Simulation summary

When Mg3Zn2O5 in R-3m (-1.6% biaxial strain in the (0001) plane) is calculated with DFT-HSE06, the computed bandgap is 4.8 eV.
When PuCeK₂O₄ in P2/m is calculated with DFT-HSE06, the computed bandgap is 2.4 eV.
When YN₃O₉ in P2₁/c is calculated with an optimally tuned hybrid with spin-orbit coupling, the computed bandgap is 7.6 eV.
When Y₂C₃O₉ in I2₁3 is calculated with DFT-HSE06, the computed bandgap is 7.7 eV.
We ran DFT-HSE06 on the random-alloy phase of CuAlₓGa₁₋ₓS₂ (x = 0.5) in I4̄2d and found that its computed bandgap is 2.6 eV.
When V₂WS₂Se₄ in P3m1 (+1.5% [112̄0]/[11̄00] shear strain) is calculated with N12, the computed bandgap is 0.0 eV.
When TiPO₄F in C2/c is calculated with DFT-HSE06, the computed bandgap is 4.3 eV.
We ran DD-r²SCANH on SnSrO₂ in Pmmn and found that its computed bandgap is 2.4 eV.
We ran DFT-HSE06 on RbBrF in I4/mmm and found that its computed bandgap is 3.7 eV.
We ran DFT-r2SCAN on Zn₄LaCa in Immm and found that its computed bandgap is 0.0 eV.
We ran DFT-PBEsol on Hf₄BC₃ in Pm3̄m (+2.4% axial strain in the [111] direction) and found that its computed bandgap is 0.0 eV.
We ran DFT-HSE06 on Li2MnCl4 in I-42m (+0.8% biaxial strain in the (001) plane) and found that its computed bandgap is 5.7 eV.
When OsAc₃Li₂O₉ in P3̄m1 is calculated with DFT-HSE06, the computed bandgap is 0.3 eV.
When In₃Ir₂RhZr₃ in P6̄2m is calculated with DFT-r2SCAN, the computed bandgap is 0.0 eV.
When EuSb2O4Cl in P4/mmm is calculated with DFT-HSE06, the computed bandgap is 1.6 eV.
We ran DFT-HSE06 on Ba₃SiO₈PH in C2 and found that its computed bandgap is 6.8 eV.
When CdRb₂CsF₆ in P1̄ is calculated with DFT-HSE06, the computed bandgap is 0.3 eV.
When ZnPt₂Pd₂ in Immm is calculated with DFT-r2SCAN, the computed bandgap is 0.0 eV.
We ran DFT-HSE06 on NpPaO₆ in I4/mmm and found that its computed bandgap is 2.7 eV.
In experiments on LaGaO3 (Pnma), the band gap is 4.4 eV (orthorhombic perovskite). When orthorhombic LaGaO3 in Pnma is calculated with r²SCAN0, the computed bandgap is 6.8 eV.
When SnHfO₄ in I4₁/amd is calculated with DSH, the computed bandgap is 5.3 eV.
When NiBaSi₂ in Pmmn is calculated with DFT-r2SCAN, the computed bandgap is 0.0 eV.
We ran DFT-HSE06 on MgFe₂MnN in P4/mmm ((001) plane strained biaxially by +2%) and found that its computed bandgap is 0.0 eV.
When ScIn(BO3)2 in R-3 is calculated with DD-RSH-CAM with spin-orbit coupling, the computed bandgap is 7.6 eV.